Calculated properties

We ran r2SCAN+U on RuInNiLaO6 (space group P2/c) and found that its cell volume is 478.4 Å³ and its number of atoms in the cell is 40.
We ran MACE-MPA-0 (machine-learned potential) on the palladium sulfide Pd3S (space group Cmcm) and found that its cell volume is 255.8 Å³, its number of atoms in the cell is 16 and its volume per atom is 15.99 Å³.
We ran PET-OMat-S (machine-learned potential) on Ir2NiCu5 intermetallic (space group C2/m) and found that its volume of the unit cell is 202.7 Å³ and its number of formula units Z is 2.
When the yttrium oxide Y2O (space group Fddd) is calculated with SevenNet-0 (machine-learned potential), the conventional cell volume (24 atoms) is 484.2 Å³.
When CuFeBi intermetallic (space group P4/nmm) is calculated with PET-OMat-S (machine-learned potential), the unit cell volume (6 atoms) is 106.9 Å³.
We ran r²SCAN on the hafnium zinc nitride Hf2ZnN (space group P63/mmc) and found that its unit-cell volume is 124.2 Å³ and its number of atoms in the cell is 8.
When AlN (space group Fm-3m) is calculated with PBE, the cell volume V is 67.17 Å³ and the number of formula units Z is 4.
When BaPd2Sb2 (space group P4/nmm) is calculated with r²SCAN, the unit cell volume (Z = 2) is 245.6 Å³.
We ran r²SCAN on Ni2Pd9Cu intermetallic (space group P4/mmm) and found that its cell volume (Z = 1) is 169.6 Å³.
When ZrTaIr2 intermetallic (space group Amm2) is calculated with r²SCAN, the unit cell volume (8 atoms) is 138.2 Å³.
When the lanthanum palladium platinum silicide La4PdPt3Si4 (space group C2) is calculated with MACE-MPA-0 (machine-learned potential), the volume of the conventional unit cell (Z = 2) is 543.0 Å³.
When HfPtGa intermetallic (space group P-6m2) is calculated with PBEsol, the unit cell volume (Z = 1) is 49.33 Å³.
We ran r²SCAN on CaCu8Zn4 intermetallic (space group I4/mmm) and found that its volume of the unit cell (Z = 2) is 355.2 Å³.
We ran MACE-MPA-0 (machine-learned potential) on rock-salt CdTe (space group Fm-3m) and found that its unit cell volume (8 atoms) is 231.9 Å³.
When the cesium potassium yttrium bromide Cs2KYBr6 (space group P21/c) is calculated with r2SCAN+rVV10, the unit-cell volume (20 atoms) is 775.2 Å³.
We ran r²SCAN on the strontium neodymium aluminum oxide SrNd2Al2O7 (space group I4/mmm) and found that its unit cell volume (24 atoms) is 280.6 Å³.